Simulation summary

TM predicts that ordered In0.4Ga0.2Al0.4N [I-4m2, #119] has a volume of the conventional unit cell (20 atoms) of 250.3 Å³ and a volume per atom of 12.52 Å³.

MS2 gives HgSnS [P3m1, #156] a unit cell volume (Z = 1) of 75.11 Å³.

MACE-MPA-0 (machine-learned potential) predicts that ZrRh5 [P2/m, #10] has a unit cell volume of 90.63 Å³ and a number of formula units Z of 1.

DFT (PBEsol) gives Mg2ScN [R-3m] a conventional cell volume (hexagonal axes, Z = 3) of 207.6 Å³.

r2SCAN meta-GGA predicts that CaAu2(CN)4 [P2/m, #10] has a unit-cell volume (11 atoms) of 199.6 Å³ and a volume per atom of 18.15 Å³.

EAM (force field) gives AlTi [P63/mmc, #194] a volume of the unit cell (4 atoms) of 69.84 Å³.

DFT-LDA predicts that AgBi2Sb [Pmmm, #47] has a unit cell volume of 110.4 Å³ and a number of atoms in the cell of 4.

r2SCAN0 gives Ba3Lu4O9 [R32, #155] a unit-cell volume (hexagonal axes) of 771.4 Å³ and a number of formula units Z of 3.

r2SCAN+D3(BJ) gives ordered Zr0.5Ti0.5TeSe [P2/m, #10] a volume of the conventional unit cell (12 atoms) of 317.9 Å³.

MACE-MPA-0 (machine-learned potential) gives Mo2GaC [C2/m, #12] a unit cell volume (16 atoms) of 214.8 Å³ and a volume per atom of 13.43 Å³.

r2SCAN meta-GGA gives Sr2Pt7Al12 [P-6] a cell volume of 362.9 Å³ and a number of formula units Z of 1.

r2SCAN meta-GGA gives ordered In0.5Al0.5P0.5As0.5 [Pmm2, #25] a unit cell volume (8 atoms) of 193.7 Å³.